- LaNiGa2 (C2/m): r2SCAN with the coupling to phonons Sommerfeld coefficient γ in r2SCAN 11.81 mJ/(mol K²)